Calculated properties

Crystal  Space group  Case  Theory  Remark  Result
Ti2Rh2Co3Ni  Fmmm  uniaxial [001] strain of +1.2%  PET-MAD-S 1.6 (machine-learned potential)  -  atomic volume 12.2 Å3/atom
Zr6Rh5Cu  Immm  -  r2SCAN  -  PDOS(E_F) of zirconium 4d orbitals per eV per atom of Zr 1.07; PDOS(E_F) of rhodium 4d orbitals per eV per atom of Rh 0.77; PDOS(E_F) of copper 3d orbitals per eV per atom of Cu 0.16
AgCuAl2Te4  I-42m  -  r²SCAN+rVV10 and r²SCAN  -  mean LO phonon frequency ω_LO 34 meV
Ag4MgF7  C2/m  -  r2SCAN  -  NN Mg–F separation 1.88 Å; NN Ag–F separation 2.24 Å
CaFe2O4-type BaGd2O4  -  -  PBEsol  -  clamped-ion dielectric permittivity ε(∞) 4.73; lattice contribution to the static dielectric constant 17.3; refractive index (RI) 2.17; Δn 0.051; electronic zero-frequency reflectivity R(0) 0.137; α_el 14.6 Å³ per formula unit
hexagonal yttrium disilicide  -  -  PBEsol  -  min. optical phonon freq. at Γ (imag. as negative) 137.3 cm-1
NbFeCo4  F-43m  neutral iron antisite on the niobium site, 24-atom host supercell, chemical potentials taken from the elemental phases  N12  -  formation energy 1.74 eV
Li4NpO5  I4/m  -  r2SCAN  -  avg. on-site spring constant k of Li 50 N/m; avg. on-site spring constant k of Np 735 N/m; avg. on-site spring constant k of O 167 N/m
alpha-bismuth ferrite  -  (11-20) slab, outermost layer O, subsurface O and O  r²SCAN+U  -  specific surface energy 1.15 J m-2
K2Li2CdF6  C2/m  -  r2SCAN  -  atomic volume 15.1 Å3/atom
Na2LuMoO4(PO4)  Ibca  magnesium-on-sodium substitution  r²SCAN with HSE06 band edges  further charges may be stable  number of singly occupied orbitals in the +1 charge state 0.00; number of singly occupied orbitals in the 0 charge state 1
Ge2STe  P21/m  (100) surface, 17.3 Å film  PBEsol  doubtful: the cells may differ in a second way, such as a distortion that only some of them made, so their differences needn't come from the stated change  specific surface energy 0.17 J m-2
ordered Mg0.2Cd0.8S  R3m  sulfur antisite on the cadmium site, Wyckoff site 3a, x = 0, y = 0, z = 0.4  r²SCAN+rVV10 with HSE06 band edges  -  zero-phonon line (ZPL) for hole capture at q = -2 1.48 eV; d_FC (hole capture, initial charge state -2) 0.43 eV; avg. phonon energy (h⁺ capture at q = -2) 27 meV; Huang–Rhys factor S (lower bound, hole capture, q = -2) 15.9; classical barrier for nonradiative hole capture in charge state -2 0.66 eV; photoluminescence peak energy for radiative recombination of a valence-band hole with the defect in charge state -2 1.06 eV
LaAtBr2  P21/m  -  HSE06  -  computed minimum direct band gap 3.45 eV; computed SOC-corrected band gap 2.73 eV; computed lowest direct energy gap with spin–orbit effects 2.73 eV
alpha-quartz GeO2  P3121  Al on Ge's site next to interstitial H  HSE06  -  binding energy of the complex (Al_Ge⁰ + H_i⁺ -> (Al_Ge-H_i)⁺, energy cost of separating the pair) 0.44 eV; binding energy of the complex (Al_Ge⁻ + H_i⁺ -> (Al_Ge-H_i)⁰, energy cost of separating the pair) 1.28 eV
Tl2ThI4Cl2  C2/m  -  r²SCAN+rVV10  -  computed minimum direct band gap 3.37 eV; computed SOC-corrected band gap 2.81 eV